When FeMnSb2O8 in Cmmm, orthorhombic is calculated with r2SCAN meta-GGA, the unit-cell volume (Z = 2) is 269.4 Å³. We ran r2SCAN meta-GGA on Mn9Si2B8 in Immm and found that its unit cell volume (Z = 2) is 332.9 Å³. When Pt2Cu in P-3m1, trigonal is calculated with DFT-LDA, the volume of the unit cell (Z = 1) is 40.77 Å³ and the volume per atom is 13.59 Å³. We ran PET-OMat-S+D3(BJ) (machine-learned potential) on La2SnI2 in P-3m1, trigonal and found that its cell volume (Z = 1) is 195.3 Å³. When L12 Pd3Au in Pm-3m, cubic is calculated with PET-OMat-S (machine-learned potential), the cell volume V is 63.70 Å³ and the number of atoms in the cell is 4. When NiCu2Zn in Pmm2 is calculated with r2SCAN meta-GGA, the unit cell volume is 46.16 Å³, the number of formula units Z is 1 and the volume per atom is 11.54 Å³. When CdPSeTe2 in C2/m, monoclinic is calculated with r2SCAN+D3(BJ), the unit cell volume (20 atoms) is 579.9 Å³. When Cu2ZnGeSe4 in I-4, tetragonal is calculated with r2SCAN meta-GGA, the volume of the unit cell (16 atoms) is 348.4 Å³ and the volume per atom is 21.77 Å³. When NiP2TeO9 in Pnma, orthorhombic is calculated with r2SCAN+U, the cell volume (52 atoms) is 688.5 Å³. We ran r2SCAN meta-GGA on AcW4Mo2N9 in Cmcm, orthorhombic and found that its conventional cell volume is 794.2 Å³, its number of formula units Z is 4 and its volume per atom is 12.41 Å³. We ran HSE06 hybrid DFT on Sr2Ga6O11 in Pnnm, orthorhombic and found that its conventional cell volume is 981.9 Å³ and its number of formula units Z is 4. We ran PET-MAD-S 1.6 (machine-learned potential) on Zn3CdSSeTe2 in Cm, monoclinic and found that its unit cell volume is 418.2 Å³, its number of atoms in the cell is 16 and its volume per atom is 26.14 Å³.